First-principles data

Calculations on RbCoPuCl6 (space group C2, monoclinic) with r2SCAN+U+rVV10 yield a sizes of spin moments (with spin-orbit coupling, Co) of 2.68 μB, a sizes of spin moments (with spin-orbit coupling, Pu) of 4.54 μB and a net spin moment (with spin-orbit coupling) of 1.86 μB per formula unit.
With r2SCAN+rVV10, we obtain for C12H14CdCl2N2 (space group P21/c, monoclinic) a shear modulus of 6.3 GPa, a Young's modulus of 16.4 GPa, a Poisson ratio of 0.30, a density of 1.95 g/cm³, a hydrostatic bulk modulus of 13.2 GPa and a universal anisotropy index of 4.0.
With r2SCAN, we obtain for Ni3In2Se2 (space group R-3m) an energy of formation of -0.36 eV/atom.
With r2SCAN, we obtain for nickel (space group Fm-3m, cubic) (without spin polarization) a density of 9.40 g/cm³, a cohesive energy of 4.51 eV/atom and a states at Fermi level of 3.418 per eV per atom. Measurements on Ni (Fm-3m) find a density of 8.91 g/cm³ (300 K, bulk) and a cohesive energy of 4.44 eV per atom (0 K).
With PBEsol+D3(BJ), we obtain for Cu2GeSe3 (space group Cm) a density of states within about 0.4 eV of the Fermi level of 0.397 states/eV per atom.
With r2SCAN, we obtain for K2MgSiO4 (space group Pca21, orthorhombic) an energy of formation of -2.67 eV/atom.
Calculations on BaMg2Ga (space group P4/nmm, tetragonal) with r2SCAN yield a resistivity times mean free path along worst axis of 51.7 ×10⁻¹⁶ Ω m².
Calculations on FeNi4 (space group I4/m, tetragonal) with r2SCAN with spin-orbit coupling, self-consistent yield a self-consistent anisotropy constant K in r2SCAN of 0.48 MJ/m³ and a self-consistent anisotropy energy per magnetic atom in r2SCAN of 0.032 meV.
With r2SCAN, we obtain for Ca4As7P (space group Cm) an energy of formation of -0.86 eV/atom.
Calculations on C18H14ClNO2 (space group P21, monoclinic) with r2SCAN+rVV10 yield a nearest neighbours (C–H) of 1.08 Å, a nearest neighbours (C–N) of 1.16 Å, a nearest neighbours (C–O) of 1.23 Å, a nearest neighbours (C–C) of 1.37 Å and a nearest neighbours (C–Cl) of 1.74 Å.
With LDA, we obtain for C2HgN2S2 (space group C2/m) a calculated smallest direct gap of 2.285 eV.
With r2SCAN+U, we obtain for CaCoPoO5 (space group C2/c, monoclinic) a net moment of 0.00 μB/atom.
Calculations on Nb3O8 (space group Pmma) with r2SCAN yield a states at the Fermi level per eV per atom of its element (Nb 4d) of 0.005 and a states at the Fermi level per eV per atom of its element (O 2p) of 0.29.
With r2SCAN with HSE06 band edges, we obtain for a potassium dopant on a barium site in BaCu4S3 (space group Cmcm, orthorhombic) (growth conditions giving the lowest defect formation energy) (remark: The perfect crystal gains by a distortion that a defect or a carrier set off in another calculation, so it is probably unstable at 0 K, and these numbers are for the undistorted form) a formation energy with Fermi level at valence band top (charge 0) of 0.36 eV and a formation energy with Fermi level at valence band top (charge -1) of 0.38 eV.
Calculations on Na2Ca3Si3O10 (space group C2/c, monoclinic) with r2SCAN yield a shear modulus of 44.4 GPa, a Young's modulus of 113 GPa, a Poisson ratio of 0.27, a density of 2.89 g/cm³, a hydrostatic bulk modulus of 75.8 GPa and a universal anisotropy index of 0.96.
With PBEsol, we obtain for Ru3Co2 (space group I4/mmm, tetragonal) (uniaxial [001] strain of +1.2%) (remark: doubtful) a net moment of 0.46 μB/atom.
With SevenNet-l3i5 (machine-learned potential), we obtain for Nb3VAs4Te4 (space group C2, monoclinic) (at 6 GPa) a volume of 19.8 Å³/atom.
Calculations on holes in magnesium tantalate (space group Pbcn, orthorhombic) with HSE06+SOC (remark: The holes are so heavy that they may hop rather than move in bands, which the calculation assumes) yield a Seebeck coefficient at 900 K (doping 1e+18 per cm³) of 875 μV/K, a Seebeck coefficient at 900 K (doping 1e+19 per cm³) of 677 μV/K, a Seebeck coefficient at 900 K (doping 1e+20 per cm³) of 478 μV/K and a Seebeck coefficient at 900 K (doping 1e+21 per cm³) of 281 μV/K.
With r2SCAN, we obtain for SrPt3Rh4O12 (space group Im-3, cubic) a Curie temperature of 63 K, a mean field temperature of 75 K, a Curie Weiss temperature of 75 K and a magnon bandwidth of 93 meV.
With r2SCAN, we obtain for TiNb3S8 (space group C2/m, monoclinic) a density of states within about 0.4 eV of the Fermi level of 0.500 states/eV per atom.
Calculations on Ca2MgTe3 (space group P63/mcm, hexagonal) with a fit to the RPA's screening (on r2SCAN's bands) yield an inverse range of the screening of 1.18 Å⁻¹.
With r2SCAN, we obtain for BaAu2Sn (space group R-3m, rhombohedral) a states at the Fermi level per eV per atom of its element (Ba 5d) of 0.37, a states at the Fermi level per eV per atom of its element (Au 5d) of 0.067, a states at the Fermi level per eV per atom of its element (Sn 5s) of 0.088 and a states at the Fermi level per eV per atom of its element (Sn 5p) of 0.48.
With r2SCAN, we obtain for Sc2Ir5AlSi2 (space group P4/mbm, tetragonal) a quadrupole coupling size (Al) of 0.898 MHz, a highest NQR line (Al) of 0.269 MHz and a field gradient Vzz (Si) of -1.66 ×10²¹ V/m².
With HSE06+D3(BJ), we obtain for C6H2B2F2Se4 (space group P-1) an energy of formation of -0.37 eV/atom.